First-principles data

| crystal | space group | functional | result |
|---|---|---|---|
| Ca₃Sn | P6₃/mmc | DFT (r2SCAN) | plasma frequency 2.13 eV; rms band velocity at the Fermi level 4.43 ×10⁵ m/s; electrical resistivity times electron MFP 48.6 ×10⁻¹⁶ Ω m²; lowest Drude plasma frequency 1.98 eV; plasma frequency along the direction where it is highest 2.40 eV; best-axis ρλ 36.8 ×10⁻¹⁶ Ω m² |
| Fe₃Ni₁₃ | P6̄m2 | DFT (r2SCAN) | plasma frequency 5.70 eV; rms band velocity at the Fermi level 4.30 ×10⁵ m/s; electrical resistivity times electron MFP 9.83 ×10⁻¹⁶ Ω m²; lowest Drude plasma frequency 5.45 eV; plasma frequency along the direction where it is highest 5.82 eV; best-axis ρλ 9.20 ×10⁻¹⁶ Ω m² |
| Y₅Sn₁₃ | Immm | DFT (r2SCAN) | plasma frequency 3.77 eV; rms band velocity at the Fermi level 6.28 ×10⁵ m/s; electrical resistivity times electron MFP 24.2 ×10⁻¹⁶ Ω m²; lowest Drude plasma frequency 1.90 eV; plasma frequency along the direction where it is highest 4.63 eV; best-axis ρλ 16.8 ×10⁻¹⁶ Ω m² |
| CaPt2O4 | P42/mmc | DFT (r2SCAN) | plasma frequency 2.96 eV; rms band velocity at the Fermi level 2.57 ×10⁵ m/s; electrical resistivity times electron MFP 18.8 ×10⁻¹⁶ Ω m²; lowest Drude plasma frequency 2.38 eV; plasma frequency along the direction where it is highest 3.22 eV; best-axis ρλ 18.1 ×10⁻¹⁶ Ω m² |
| Na₂MgCrH₆ | P4/mmm | DFT (r2SCAN) | plasma frequency 2.66 eV; rms band velocity at the Fermi level 6.61 ×10⁵ m/s; electrical resistivity times electron MFP 48.0 ×10⁻¹⁶ Ω m²; lowest Drude plasma frequency 0.10 eV; plasma frequency along the direction where it is highest 3.26 eV; best-axis ρλ 32.0 ×10⁻¹⁶ Ω m² |
| CoU₂S₅ | C2/c | DFT (r2SCAN) | plasma frequency 0.68 eV; rms band velocity at the Fermi level 1.43 ×10⁵ m/s; electrical resistivity times electron MFP 163 ×10⁻¹⁶ Ω m²; lowest Drude plasma frequency 0.59 eV; plasma frequency along the direction where it is highest 0.76 eV; best-axis ρλ 137 ×10⁻¹⁶ Ω m² |
| La₂Mg₆In₃ | P6̄2m | DFT (r2SCAN) | plasma frequency 2.91 eV; rms band velocity at the Fermi level 4.09 ×10⁵ m/s; electrical resistivity times electron MFP 25.1 ×10⁻¹⁶ Ω m²; lowest Drude plasma frequency 2.75 eV; plasma frequency along the direction where it is highest 3.22 eV; best-axis ρλ 19.3 ×10⁻¹⁶ Ω m² |
| NiInSn | F4̄3m | DFT (r2SCAN) | plasma frequency 7.03 eV; rms band velocity at the Fermi level 10.5 ×10⁵ m/s; electrical resistivity times electron MFP 10.6 ×10⁻¹⁶ Ω m² |
| Ti8CrGa2 | Immm | DFT (r2SCAN) | plasma frequency 1.68 eV; rms band velocity at the Fermi level 1.56 ×10⁵ m/s; electrical resistivity times electron MFP 28.7 ×10⁻¹⁶ Ω m²; lowest Drude plasma frequency 1.37 eV; plasma frequency along the direction where it is highest 2.00 eV; best-axis ρλ 20.7 ×10⁻¹⁶ Ω m² |
| LaAgIn₂ | Cmcm | DFT (r2SCAN) | plasma frequency 4.27 eV; rms band velocity at the Fermi level 5.73 ×10⁵ m/s; electrical resistivity times electron MFP 16.3 ×10⁻¹⁶ Ω m²; lowest Drude plasma frequency 2.64 eV; plasma frequency along the direction where it is highest 5.41 eV; best-axis ρλ 10.1 ×10⁻¹⁶ Ω m² |
| antiperovskite Y₃InC | - | DFT (r2SCAN) | plasma frequency 0.72 eV; rms band velocity at the Fermi level 2.73 ×10⁵ m/s; electrical resistivity times electron MFP 272 ×10⁻¹⁶ Ω m² |
| NaPd₃Sn₂ | P6mm | DFT (r2SCAN) | plasma frequency 4.29 eV; rms band velocity at the Fermi level 5.00 ×10⁵ m/s; electrical resistivity times electron MFP 17.3 ×10⁻¹⁶ Ω m²; lowest Drude plasma frequency 3.07 eV; plasma frequency along the direction where it is highest 6.03 eV; best-axis ρλ 11.1 ×10⁻¹⁶ Ω m² |
| La₂CoRh | Amm2 | DFT (r2SCAN) | plasma frequency 2.11 eV; rms band velocity at the Fermi level 2.60 ×10⁵ m/s; electrical resistivity times electron MFP 32.5 ×10⁻¹⁶ Ω m²; lowest Drude plasma frequency 1.77 eV; plasma frequency along the direction where it is highest 2.38 eV; best-axis ρλ 28.0 ×10⁻¹⁶ Ω m² |
| Y₄Rh₇P₆ | Im3̄m | DFT (r2SCAN) | plasma frequency 2.72 eV; rms band velocity at the Fermi level 3.36 ×10⁵ m/s; electrical resistivity times electron MFP 23.0 ×10⁻¹⁶ Ω m² |
| MgTiCu₂ | P4/mmm | DFT (r2SCAN) | plasma frequency 4.08 eV; rms band velocity at the Fermi level 4.24 ×10⁵ m/s; electrical resistivity times electron MFP 13.9 ×10⁻¹⁶ Ω m²; lowest Drude plasma frequency 3.92 eV; plasma frequency along the direction where it is highest 4.15 eV; best-axis ρλ 12.7 ×10⁻¹⁶ Ω m² |
| RbIrCdIn₂ | P4/mmm | DFT (r2SCAN) | plasma frequency 2.20 eV; rms band velocity at the Fermi level 5.12 ×10⁵ m/s; electrical resistivity times electron MFP 62.4 ×10⁻¹⁶ Ω m²; lowest Drude plasma frequency 2.16 eV; plasma frequency along the direction where it is highest 2.27 eV; best-axis ρλ 61.7 ×10⁻¹⁶ Ω m² |